Calculated properties

When ZrPd2Pt (space group P4/mmm) is calculated with DFT (r2SCAN), the cell volume is 64.56 Å³, the number of atoms in the cell is 4 and the volume per atom is 16.14 Å³.
When In₃GaAlSb₅ (space group No. 8) is calculated with DFT-PBE, the cell volume is 676.3 Å³ and the number of atoms in the cell is 20.
We ran DFT (r2SCAN) on ThRhGe (space group No. 62) and found that its cell volume is 244.2 Å³ and its number of atoms in the cell is 12.
When In4Se3S (space group Cm) is calculated with PET-OMAD-S+D3(BJ) (machine-learned potential), the cell volume (16 atoms) is 426.5 Å³.
We ran DFT-PBEsol on Mo₂AlC (space group No. 160) and found that its cell volume (hexagonal axes) is 156.2 Å³ and its number of formula units Z is 3.
When Sc₈Te (space group No. 189) is calculated with DFT-PBE, the cell volume is 219.6 Å³ and the number of formula units Z is 1.
We ran DFT (LDA) on MgGa₂SiN₄ (space group No. 121) and found that its cell volume is 170.6 Å³ and its number of atoms in the cell is 16.
When Ga₄Al₅Sb₉ (space group No. 156) is calculated with r2SCAN+rVV10, the cell volume (18 atoms) is 519.5 Å³.
We ran DFT (r2SCAN) on In₃GaO₆ (space group No. 206) and found that its cell volume is 980.8 Å³ and its number of atoms in the cell is 80.
We ran DFT-PBE on rock-salt CaS and found that its cell volume is 187.1 Å³, its number of atoms in the cell is 8 and its volume per atom is 23.38 Å³.
When ZrPdCuTl (space group No. 216) is calculated with OFR2, the cell volume is 274.7 Å³, the number of atoms in the cell is 16 and the volume per atom is 17.17 Å³.
We ran r2SCAN+U on ZnMn₃Al₈O₁₆ (space group No. 115) and found that its cell volume (Z = 1) is 273.3 Å³ and its volume per atom is 9.760 Å³.